| crystal | space group | method | calculated band-gap energy [eV] |
|---|---|---|---|
| PbCr4S8 | F-43m | HSE06 | 0.00 |